Ni$_4$GaP (space group No. 26) | r²SCAN | unscreened plasma energy of free electrons: 3.18 eV | least unscreened plasma energy over polarisations: 2.43 eV | lowest plasmon: 19.43 eV | sunlight absorbed by an opaque piece: 43 % | daylight through a 10 nm film: 22 % | width of hyperbolic range: 0.00 eV
InSn (space group P4/mmm) | r²SCAN | unscreened plasma energy of free electrons: 9.75 eV | least unscreened plasma energy over polarisations: 9.00 eV | lowest plasmon: 12.10 eV | plasmonic quality −ε1/ε2 at 633 nm: 1.8 | sunlight absorbed by an opaque piece: 13 % | daylight through a 10 nm film: 12 %
YCoRuGa2 (space group I-4m2) | r²SCAN | unscreened plasma energy of free electrons: 2.28 eV | least unscreened plasma energy over polarisations: 1.72 eV | lowest plasmon: 14.39 eV | plasmonic quality −ε1/ε2 at 633 nm: 0.07 | sunlight absorbed by an opaque piece: 45 % | daylight through a 10 nm film: 28 %
Sr$_2$MgPd$_3$Zn$_4$ (space group No. 115) | r²SCAN | unscreened plasma energy of free electrons: 5.01 eV | least unscreened plasma energy over polarisations: 4.72 eV | lowest plasmon: 10.28 eV | plasmonic quality −ε1/ε2 at 633 nm: 1.2 | sunlight absorbed by an opaque piece: 28 % | daylight through a 10 nm film: 39 %
LaCo$_3$Cu$_2$ (space group No. 191) | r²SCAN | unscreened plasma energy of free electrons: 2.84 eV | least unscreened plasma energy over polarisations: 2.60 eV | lowest plasmon: 10.27 eV | sunlight absorbed by an opaque piece: 42 % | daylight through a 10 nm film: 17 % | width of hyperbolic range: 0.00 eV
La$_4$SbAs$_2$S (space group No. 74) | r2SCAN+rVV10 | unscreened plasma energy of free electrons: 3.20 eV | lowest plasmon: 0.98 eV | width of clear window above plasmon: 0.27 eV | sunlight absorbed by an opaque piece: 67 % | daylight through a 10 nm film: 48 % | width of hyperbolic range: 0.00 eV
La$_2$Ru$_2$Al$_3$ (space group No. 12) | r²SCAN | unscreened plasma energy of free electrons: 3.02 eV | least unscreened plasma energy over polarisations: 2.38 eV | lowest plasmon: 13.71 eV | plasmonic quality −ε1/ε2 at 633 nm: 0.08 | sunlight absorbed by an opaque piece: 42 % | daylight through a 10 nm film: 24 %
ZrZnAl$_2$ (space group No. 123) | r²SCAN | unscreened plasma energy of free electrons: 5.62 eV | least unscreened plasma energy over polarisations: 5.51 eV | lowest plasmon: 15.97 eV | interband onset: 0.30 eV | sunlight absorbed by an opaque piece: 47 % | daylight through a 10 nm film: 20 %
Mo3Ni2N (space group P4132) | r²SCAN | unscreened plasma energy of free electrons: 1.51 eV | lowest plasmon: 15.26 eV | sunlight absorbed by an opaque piece: 36 % | daylight through a 10 nm film: 11 % | mean interband ε2 from 800 to 2500 nm: 61
Rh$_6$Zn$_5$As (space group No. 71) | r²SCAN | unscreened plasma energy of free electrons: 5.20 eV | least unscreened plasma energy over polarisations: 4.97 eV | lowest plasmon: 19.09 eV | sunlight absorbed by an opaque piece: 43 % | daylight through a 10 nm film: 23 % | width of hyperbolic range: 0.00 eV
Ca$_3$Pd$_2$P$_4$ (space group No. 12) | r²SCAN | unscreened plasma energy of free electrons: 3.67 eV | least unscreened plasma energy over polarisations: 1.80 eV | lowest plasmon: 15.33 eV | sunlight absorbed by an opaque piece: 59 % | daylight through a 10 nm film: 42 % | width of hyperbolic range: 0.58 eV
PdIrTe$_4$ (space group No. 10) | r2SCAN+rVV10 | unscreened plasma energy of free electrons: 4.10 eV | least unscreened plasma energy over polarisations: 3.24 eV | lowest plasmon: 18.95 eV | plasmonic quality −ε1/ε2 at 633 nm: 0.11 | sunlight absorbed by an opaque piece: 41 % | daylight through a 10 nm film: 22 %
Sr$_2$Rh$_3$CuAs$_4$ (space group No. 115) | r²SCAN | unscreened plasma energy of free electrons: 4.30 eV | least unscreened plasma energy over polarisations: 2.93 eV | lowest plasmon: 15.74 eV | plasmonic quality −ε1/ε2 at 633 nm: 0.67 | sunlight absorbed by an opaque piece: 41 % | daylight through a 10 nm film: 48 %
Gd$_2$Pd$_6$Si (space group No. 166) | r²SCAN | unscreened plasma energy of free electrons: 4.25 eV | least unscreened plasma energy over polarisations: 3.47 eV | lowest plasmon: 10.81 eV | sunlight absorbed by an opaque piece: 43 % | daylight through a 10 nm film: 23 % | width of hyperbolic range: 0.00 eV
Hf$_2$AlC (space group No. 166) | r²SCAN | unscreened plasma energy of free electrons: 4.28 eV | least unscreened plasma energy over polarisations: 2.31 eV | lowest plasmon: 17.77 eV | sunlight absorbed by an opaque piece: 48 % | daylight through a 10 nm film: 25 % | width of hyperbolic range: 0.00 eV
LaYGa$_6$ (space group No. 187) | r²SCAN | unscreened plasma energy of free electrons: 4.10 eV | least unscreened plasma energy over polarisations: 3.08 eV | lowest plasmon: 13.64 eV | plasmonic quality −ε1/ε2 at 633 nm: 0.36 | sunlight absorbed by an opaque piece: 35 % | daylight through a 10 nm film: 15 %
CaLa$_3$O$_4$Se$_3$ (space group No. 38) | r²SCAN | unscreened plasma energy of free electrons: 3.13 eV | least unscreened plasma energy over polarisations: 0.19 eV | lowest plasmon: 3.39 eV | width of clear window above plasmon: 0.00 eV | plasmonic quality −ε1/ε2 at 633 nm: 1.1 | sunlight absorbed by an opaque piece: 67 %
MgZrZn$_{17}$ (space group No. 160) | r²SCAN | unscreened plasma energy of free electrons: 3.87 eV | least unscreened plasma energy over polarisations: 3.79 eV | lowest plasmon: 12.67 eV | plasmonic quality −ε1/ε2 at 633 nm: 0.02 | sunlight absorbed by an opaque piece: 32 % | daylight through a 10 nm film: 11 %
La$_2$MgNi$_4$Sb$_3$ (space group No. 115) | r²SCAN | unscreened plasma energy of free electrons: 3.50 eV | least unscreened plasma energy over polarisations: 2.83 eV | lowest plasmon: 14.75 eV | sunlight absorbed by an opaque piece: 50 % | daylight through a 10 nm film: 31 % | width of hyperbolic range: 0.00 eV
Ba$_3$InAlSn$_2$ (space group No. 44) | r²SCAN | unscreened plasma energy of free electrons: 1.97 eV | least unscreened plasma energy over polarisations: 0.66 eV | lowest plasmon: 10.05 eV | interband onset: 0.34 eV | sunlight absorbed by an opaque piece: 58 % | daylight through a 10 nm film: 28 %
Ca$_4$Pt (space group No. 221) | r²SCAN | unscreened plasma energy of free electrons: 3.31 eV | lowest plasmon: 7.01 eV | plasmonic quality −ε1/ε2 at 633 nm: 1.4 | sunlight absorbed by an opaque piece: 34 % | daylight through a 10 nm film: 58 % | mean interband ε2 from 800 to 2500 nm: 33
Zn$_3$Cr$_4$PaO$_{12}$ (space group No. 204) | r2SCAN+U | unscreened plasma energy of free electrons: 1.20 eV | lowest plasmon: 0.80 eV | width of clear window above plasmon: 0.79 eV | sunlight absorbed by an opaque piece: 80 % | daylight through a 10 nm film: 78 % | mean interband ε2 from 800 to 2500 nm: 0.67
FeNiAl$_2$ (space group No. 123) | r²SCAN | unscreened plasma energy of free electrons: 2.36 eV | plasmonic quality −ε1/ε2 at 633 nm: 0.23 | sunlight absorbed by an opaque piece: 43 % | daylight through a 10 nm film: 31 % | mean interband ε2 from 800 to 2500 nm: 51
CoRh$_4$Ga$_5$ (space group No. 123) | r²SCAN | unscreened plasma energy of free electrons: 4.39 eV | least unscreened plasma energy over polarisations: 3.47 eV | lowest plasmon: 19.58 eV | sunlight absorbed by an opaque piece: 46 % | daylight through a 10 nm film: 31 % | width of hyperbolic range: 0.00 eV
ThCr2Si2-type HoIr$_2$Si$_2$ | r²SCAN | unscreened plasma energy of free electrons: 4.53 eV | least unscreened plasma energy over polarisations: 3.92 eV | lowest plasmon: 18.47 eV | sunlight absorbed by an opaque piece: 47 % | daylight through a 10 nm film: 32 % | width of hyperbolic range: 0.00 eV
Hf$_3$NbAl$_2$C$_2$ (space group No. 156) | r²SCAN | unscreened plasma energy of free electrons: 3.49 eV | least unscreened plasma energy over polarisations: 2.51 eV | lowest plasmon: 17.75 eV | sunlight absorbed by an opaque piece: 49 % | daylight through a 10 nm film: 29 % | width of hyperbolic range: 0.00 eV
Y$_5$As$_4$Se (space group No. 71) | r²SCAN | unscreened plasma energy of free electrons: 3.38 eV | least unscreened plasma energy over polarisations: 3.07 eV | lowest plasmon: 1.09 eV | interband onset: 1.54 eV | width of clear window above plasmon: 0.45 eV | sunlight absorbed by an opaque piece: 64 %
Rh$_8$Ir$_2$Pt (space group No. 12) | r²SCAN | unscreened plasma energy of free electrons: 7.56 eV | least unscreened plasma energy over polarisations: 7.43 eV | lowest plasmon: 8.88 eV | plasmonic quality −ε1/ε2 at 633 nm: 1.1 | sunlight absorbed by an opaque piece: 17 % | daylight through a 10 nm film: 10 %
VWCr (space group I4mm) | r²SCAN | unscreened plasma energy of free electrons: 6.22 eV | least unscreened plasma energy over polarisations: 5.76 eV | lowest plasmon: 12.96 eV | sunlight absorbed by an opaque piece: 36 % | daylight through a 10 nm film: 14 % | width of hyperbolic range: 0.00 eV
SrAgAuIn (space group No. 160) | r²SCAN | unscreened plasma energy of free electrons: 5.83 eV | least unscreened plasma energy over polarisations: 4.10 eV | lowest plasmon: 8.50 eV | plasmonic quality −ε1/ε2 at 633 nm: 1.8 | sunlight absorbed by an opaque piece: 32 % | daylight through a 10 nm film: 57 %
InNb4S8 (space group F-43m) | r²SCAN | unscreened plasma energy of free electrons: 1.10 eV | lowest plasmon: 0.53 eV | width of clear window above plasmon: 0.00 eV | sunlight absorbed by an opaque piece: 69 % | daylight through a 10 nm film: 46 % | mean interband ε2 from 800 to 2500 nm: 4.3
SrZn$_4$ (space group No. 139) | r²SCAN | unscreened plasma energy of free electrons: 6.20 eV | least unscreened plasma energy over polarisations: 5.80 eV | lowest plasmon: 10.82 eV | plasmonic quality −ε1/ε2 at 633 nm: 0.98 | sunlight absorbed by an opaque piece: 27 % | daylight through a 10 nm film: 26 %